First-principles data

Pb2Bi2S5 bilayer
functional: r2SCAN+rVV10
normal stiffness: 33.1 GPa/nm
shear stiffness: 16.0 GPa/nm
gap between the layers' outermost nuclei: 2.742 Å